{"formula": "KCN5O2", "sg": "Cc", "xc": "SevenNet-0 (machine-learned potential)", "unit-cell volume (Z = 4) [Å³]": 568.0}